r²SCAN with HSE06 band edges predicts that K on Ba's site in Ba5SrO6 (C2/m) (site 4g at 0 0.34 0, in the growth that favours it most) (remark: further charges may be stable) has a charge-state +1 formation energy (EF at the VB maximum) of 1.40 eV and a charge-state -1 formation energy (EF at the VB maximum) of 0.96 eV.